Computed values

| compound | space group | system | functional | remark | result |
|---|---|---|---|---|---|
| Cl₇SeTi₃ | P3 | - | r²SCAN+U+rVV10 | - | CBM effective mass 16.00 m_0 |
| film of a-Zn₀.₆Hf₀.₄O₁.₄ on GaN | - | - | dielectric-dependent PBE0 | a learned potential made the glass | calculated gate dielectric bandgap 4.614 eV |
| Ba₂GaTe₅Ti | Cmc2₁ | - | r²SCAN+rVV10 | - | Ti spin moment magnitude (with SOC) 0.95 μB |
| AlFO₄Se | C2/c | - | hybrid DFT (HSE06) | - | magnetic moment per atom 0.00 μB per atom |
| Ba₂InO₆Os | Fm3̄m | - | DFT (r2SCAN) | - | magnetic moment per atom 0.00 μB per atom |
| PbPt₃SbZn | P1 | - | hybrid DFT (HSE06) | doubtful: it includes the strain energy of another functional's geometry | ΔE vs. Amm2 order -6.360 meV per atom |
| TiIrGa5 | P4/mmm | - | DFT (r2SCAN) | - | principal component of the electric field gradient at the titanium site -2.08 ×10²¹ V/m²; electric field gradient asymmetry η at the titanium nucleus 0.00; unsigned quadrupole coupling constant (QCC) of Ti 12.4 MHz; highest ν_NQR(Ti) 2.67 MHz |
| AsNbO₄ | Pna2₁ | - | DFT (r2SCAN) | - | formation energy per atom -2.18 eV/atom |
| LaPt2ZnSi | P4/nmm | - | DFT (r2SCAN) | - | formation energy per atom -1.05 eV/atom |
| Pt₂Sc₂Zn₃ | C2/m | - | DFT (r2SCAN) | - | volume-specific absorption cross-section σ_abs/V of a small sphere in H₂O (400–700 nm) 21 μm²/μm³; volume-specific absorption cross-section σ_abs/V of a small sphere in H₂O (700–1350 nm) 5.3 μm²/μm³ |
| KLa4Te5 | Immm | - | r²SCAN+rVV10 | - | product of resistivity and electron mean free path along the least favourable axis 61.7 ×10⁻¹⁶ Ω m² |
| Au₂NiSc | I4̄m2 | - | DFT (r2SCAN) | - | shortest Ni–Au bond length 2.79 Å; shortest Sc–Au bond length 2.79 Å |
| KAlSiAs2 | P63mc | - | r²SCAN+rVV10 | - | density 3.32 g/cm³; E_hull (compound itself excluded from the hull) 77 meV per atom; E_coh 3.58 eV/atom |
| KLaO₆Ti₂ | C2/m | - | r²SCAN+D3(BJ)-ATM | - | formation energy per atom -3.26 eV/atom |
| La₂SiO₅(101̄)/Ag₂ZnSiS₄(010) junction | - | - | r²SCAN+rVV10 with HSE06 band edges | - | valence-band offset (film minus the substrate) -1.16 eV; conduction-band offset (film minus the substrate) 2.11 eV |
| CrMgN₄Zn₂ | Pmn2₁ | at 300 K | DFT (r2SCAN) | - | phonon thermal conductivity in the a direction inside one 100 nm grain 10 W/mK; lattice thermal conductivity κ_L of an individual 100 nm crystallite along the b axis 7.6 W/mK; lattice thermal conductivity along the c axis within a single 100 nm grain 8.8 W/mK |
| NH₄Ti(C₂O₄)₂·2H₂O | P6₄22 | - | hybrid DFT (HSE06) | - | highest Ti on-site moment magnitude within atom-centered spheres 0.73 μB |
| AgAuSc(1 1 0) | I4mm | 9.9 Å film | TM | doubtful: it includes the strain energy of another functional's geometry | E_surf 1.45 J m⁻² |
| CNAS (Al₃Ca₃NbO₁₄Si₂) | - | - | DFT (r2SCAN) | - | percentage lattice strain Δa/a at 1% volume dilatation 0.41; percent change in lattice parameter c per 1% change in volume 0.19 |
| C₁₈H₄₂N₄O₄ | P1̄ | - | r²SCAN+rVV10 | - | conduction-band effective mass at 2° from the a axis 1.2 m_0; conduction-band effective mass 12° off the ac-plane normal 11 m_0; electron effective mass m_e* at 5° from the (001) normal 13 m_0 |
| F₆HgLi₂Ni | P2₁/c | - | r²SCAN+U | - | density of states effective mass for electrons 0.70 m_0; effective DOS N_c (T = 300 K) 1.5e+19 cm⁻³; energy difference from the first conduction band to the next with the same spin 1.02 eV; hole mass 2.7 m_0; hole DOS effective mass 3.5 m_0; hole effective density of states (Nv) at 300 K 1.7e+20 cm⁻³ |
| BaAlNpO6 | P312 | - | DFT (r2SCAN) | - | average volume per atom 15.4 Å³ per atom |
| Ni₂ScSn₂Ti | R3m | - | DFT (r2SCAN) | - | absorptive part ε_2 of the interband dielectric function averaged from 800 to 2500 nm 8.6 |
| Ge4Te3S | P2/c | - | r²SCAN+rVV10 | - | principal component of the electric field gradient at the sulfur site 3.49 ×10²¹ V/m²; electric field gradient asymmetry η at the sulfur nucleus 0.21; unsigned quadrupole coupling constant (QCC) of S 5.85 MHz; highest ν_NQR(S) 2.95 MHz |